First-principles data

FeB-type PtY was studied in RPBE, where its conventional cell volume equals 183.4 Å³ and its number of formula units Z equals 4. Within LDA, Ga2Se3 in C2/m is found to have a conventional cell volume (20 atoms) of 472.9 Å³.